r²SCAN+rVV10 with HSE06 band edges predicts that the hexagonal WSe2(0001)/monoclinic YTaO4(001) heterojunction has a valence band lineup (WSe2 measured from YTaO4) of 3.42 eV and a conduction band lineup (WSe2 measured from YTaO4) of -0.79 eV.